DFT results

We ran r2SCAN on Zr2Cu2Au (P4/mbm) and found that its bulk modulus is 146 GPa.

When CsK<sub>2</sub>Pt<sub>3</sub>P<sub>2</sub> (R-3m) is calculated with r2SCAN+rVV10, the field gradient Vzz (Cs) is -10.4 ×10²¹ V/m², the field gradient's asymmetry (Cs) is 0.00, the quadrupole coupling size (Cs) is 0.859 MHz, the highest NQR line (Cs) is 0.184 MHz, the field gradient Vzz (K) is 0.78 ×10²¹ V/m² and the field gradient's asymmetry (K) is 0.00.

We ran r2SCAN+U on Ca<sub>3</sub>Mn(SO<sub>4</sub>)<sub>2</sub>(OH)<sub>6</sub>·3H<sub>2</sub>O (P6<sub>3</sub>/mmc) and found that its energy of formation is -1.8 eV/atom.

When Pt<sub>5</sub>Pd (P4/mmm) is calculated with r2SCAN, the lattice constant a is 2.783 Å, the lattice constant c is 11.78 Å, the density is 19.69 g/cm³ and the mean distance to the nearest neighbour is 2.777 Å.